[r2SCAN + SOC] tetragonal Na₂BO₄H₄Cl (P4/nmm), hole-type charge carriers (remark: The holes are so heavy that they may hop rather than move in bands, which the calculation assumes): 300 K Seebeck coefficient when doped to 1e+18 carriers per cubic centimeter = 731 uV/K, 300 K Seebeck coefficient when doped to 1e+19 carriers per cubic centimeter = 533 uV/K, 300 K Seebeck coefficient when doped to 1e+20 carriers per cubic centimeter = 336 uV/K, 300 K Seebeck coefficient when doped to 1e+21 carriers per cubic centimeter = 146 uV/K
[r2SCAN meta-GGA] tetragonal SnZnCo₂ (I4/mmm): V/N = 13.2 Å³/atom
[r2SCAN meta-GGA] monoclinic Mo₂AcO₇F (P2/c): electric field gradient Vzz at F = 1.04 ×10²¹ V/m², F-site field-gradient asymmetry parameter = 0.16
[SevenNet-0 (machine-learned potential)] orthorhombic AgNa₂P (Cmcm), mercury substituting for sodium (HgNa), 1 in every 16 substituted: energy of substitution = 1.00 eV
[r2SCAN meta-GGA] hexagonal Ga₄BaO₇ (P6₃/m), neutral gallium vacancy defect (VGa), Wyckoff 4e, x = 0, y = 0, z = 0.12, gallium-rich growth conditions: formation energy without structural relaxation = 10.18 eV, net magnetic moment change Δμ = 1 μB
[Boltzmann equation in the hybrid HSE06] triclinic SnAgF₆ (P1̄) (remark: without scattering by spins): ratio of maximum to minimum directional lattice thermal conductivity at 300 K from the Boltzmann transport equation with HSE06 = 2.47, smallest principal value of the HSE06 BTE lattice thermal conductivity tensor at 300 K = 0.96 W/mK, Tr(κph)/3 at 300 K at the HSE06 level = 1.73 W/mK
[r2SCAN meta-GGA] orthorhombic ZnTi (Pmma): electric field gradient Vzz at Ti = -1.56 ×10²¹ V/m², Ti-site field-gradient asymmetry parameter = 0.11, abs(CQ) for Ti = 9.30 MHz, highest ν_NQR(Ti) = 1.99 MHz, electric field gradient Vzz at Zn = 2.05 ×10²¹ V/m², Zn-site field-gradient asymmetry parameter = 0.56
[r2SCAN meta-GGA] Ti2Ta3Mo4 (P-3m1): real part of the dielectric function at 633 nm = -1.3, imaginary part of the relative permittivity at 633 nm = 21
[r2SCAN+rVV10] tetragonal Bi₂Sc₂Ca₂As (I4/mmm): number of 3d electrons per scandium atom in filled states = 1.9, occupied Sc 3d band center relative to the Fermi level = -2.74 eV, number of 6s electrons per bismuth atom in filled states = 1.8, occupied Bi 6s band center relative to the Fermi level = -11.33 eV, number of 6p electrons per bismuth atom in filled states = 4.5, occupied Bi 6p band center relative to the Fermi level = -2.82 eV
[r2SCAN meta-GGA] orthorhombic Sc₃SeS₂(100) (Immm), slab thickness = 3.7 Å: average nearest-neighbor distance = 2.466 Å, extent of the slab's atomic coordinates along the surface normal = 3.369 Å, shortest interatomic distance = 2.428 Å
[r2SCAN+U] NaCeMo2O8 (I-4): saturation magnetic polarisation Js = 0.071 T
[r2SCAN + SOC] monoclinic VSrKSe₄ (P2₁/m): spin splitting of the valence band = 0.00 meV, linear-in-k valence-band spin-splitting parameter = 0.00 eV Å, CB spin splitting = 0.00 meV, spin-splitting coefficient αCB = 0.00 eV Å
[r2SCAN meta-GGA] tetragonal VLaON (P4/nmm): number of 5d electrons per lanthanum atom in filled states = 1.4, occupied La 5d band center relative to the Fermi level = -4.77 eV, number of 4f electrons per lanthanum atom in filled states = 0.2, occupied La 4f band center relative to the Fermi level = -4.05 eV, number of 3d electrons per vanadium atom in filled states = 3.6, occupied V 3d band center relative to the Fermi level = -2.60 eV
[r2SCAN+U+rVV10] monoclinic V₂TiO₇ (Cc) (remark: without LO-TO splitting): highest optical phonon frequency at Γ = 1056 1/cm
[r2SCAN meta-GGA] monoclinic Ir₂La₃Si₄ (C2/m): average Bader charge of La = 1.40 e, average Bader charge of Ir = -1.86 e, average Bader charge of Si = -0.12 e
[DFT (PBEsol)] monoclinic Ga₂MoTi₂ (C2/m): bulk modulus B = 143 GPa
[optB86b-vdW] monoclinic CaGeS₂ (Pm): theoretical bandgap = 0.81 eV
[r2SCAN+rVV10] orthorhombic CdBa₂S₃ (Pnma), T = 300 K: cubic-to-harmonic force ratio in percent at classical thermal displacements = 21, percentage contribution of four-phonon processes to the scattering of heat-carrying phonons = 6, 100 × κC/(κP + κC) = 8
[DFT (PBEsol)] Zr4Mo3Re3Tc2 (P-6m2): ΔEf = -0.25 eV atom⁻¹
[r2SCAN+rVV10 with HSE06 band edges] In3AsSe3 (Cm), As vacancy (remark: further charges may be stable): zero-phonon line for electron capture in charge state 0 = 0.56 eV, relaxation energy for electron capture in charge state 0 = 0.47 eV, average phonon energy for electron capture in charge state 0 = 15 meV, Huang–Rhys factor (lower bound) for electron capture in the 0 charge state = 31.6, classical electron capture barrier ΔEb (initial charge 0) = 0.00 eV
[r2SCAN meta-GGA] monoclinic PdSeO₄ (C2/c), T = 600 K: median speed of the phonons responsible for heat conduction along the easiest heat-flow direction = 2.4 km/s, median relaxation time τ of the heat carriers in the direction of maximum thermal conductivity = 5.1 ps
[r2SCAN meta-GGA] cubic AgYb (Pm3̄m): dν/dP of the highest-wavenumber mode = 3.8 cm-1/GPa, Grueneisen coefficient of the highest-lying vibrational mode = 1.90, minimum mode Grüneisen parameter γ_min (ω ≥ 50 cm-1) = 1.9, K0 = 53 GPa
[r2SCAN + SOC] rhombohedral BiAg₃Se₃ (R3c): spin splitting of the valence band = 5 meV, linear-in-k valence-band spin-splitting parameter = 0.24 eV Å, CB spin splitting = 400 meV
[r2SCAN meta-GGA] monoclinic Ir₅RuHf₆ (P2/m): ε2^inter(3 eV) = 14, ε2^inter(5 eV) = 14
[r2SCAN+rVV10] a-(HfO₂)₀.₆₆₃(ZrO₂)₀.₂₈₄(Y₂O₃)₀.₀₅₃ (remark: a learned potential made the glass): average Born effective charge of Hf = 5.05 e, average Born effective charge of O = -2.54 e, average Born effective charge of Y = 3.97 e, average Born effective charge of Zr = 5.12 e
[r2SCAN+rVV10] orthorhombic BiSnLa (Cmcm): ρλ product along the least favorable axis = 92.4 ×10⁻¹⁶ Ω m²
[HSE12s] monoclinic Cu₂Au₄Sr₃(110) (C2/m), slab thickness = 8.3 Å (remark: doubtful: it includes the strain energy of another functional's geometry): γ_surf = 0.72 J m⁻²
[HSE06 hybrid DFT] orthorhombic TaB (Cmcm), [001] axis strained uniaxially by +1.5%: theoretical bandgap = 0.00 eV [measured: unstrained TaB (Cmcm): band gap = 0 eV (a metal, no gap)]
[HSE06 hybrid DFT] tetragonal MnCuSrGe₂ (I4̄m2), [001] axis strained uniaxially by +3% (remark: doubtful): strain energy = 4.670 meV per atom, uniaxial normal stress (compression negative) = 2.552 GPa
[r2SCAN+rVV10] triclinic Bi₂TlCl₇ (P1̄): bulk modulus B = 20 GPa
[r2SCAN meta-GGA] tetragonal Sn₃ZnIr₄Sr₂ (P4̄m2): abs(CQ) for Zn = 3.59 MHz, highest ν_NQR(Zn) = 1.08 MHz
[r2SCAN meta-GGA] trigonal Au₃Cu₈Sc (P3m1): electric field gradient Vzz at Sc = -1.27 ×10²¹ V/m², Sc-site field-gradient asymmetry parameter = 0.00, abs(CQ) for Sc = 6.76 MHz, highest ν_NQR(Sc) = 1.45 MHz